First-principles data

crystal	space group	functional	remark	result
BaO<sub>6</sub>SnV<sub>2</sub>	P4/mmm	GGA-PBEsol	another spin order may be lower	total magnetic moment 0.73 μB per formula unit
As<sub>2</sub>In<sub>3</sub>	P-3m1	r2SCAN+rVV10	-	net magnetic moment 0.00 μB per formula unit
BaMn2Sn2	I4/mmm	r2SCAN-L	-	total magnetic moment per formula unit 0.00 μB
MnRh2	C2/m	r²SCAN	not the ground state	magnetic moment per formula unit 3.58 μB
Ca<sub>2</sub>LiN<sub>2</sub>Ni	P4<sub>2</sub>/mnm	r²SCAN	-	magnetic moment 1.00 μB per formula unit
In<sub>5</sub>RhSm	P4/mmm	GGA-PBEsol	other calculations of this phase find no net moment	total spin moment per formula unit 5.77 μB
chalcopyrite zinc silicon phosphide	-	r2SCANh	-	net magnetic moment 0.00 μB per formula unit
CaMgSe2	P4/mmm	r2SCAN+rVV10	-	magnetic moment 0.00 μB/formula unit